Calculated properties

At the HSE06, with r2SCAN's spin-orbit correction level, chalcopyrite MgSiAs2 shows a computed photodiode band gap of 1.77 eV.

According to HSE06, with r2SCAN's spin-orbit correction, AsS2 in P21, monoclinic has a computed photodiode band gap of 2.05 eV.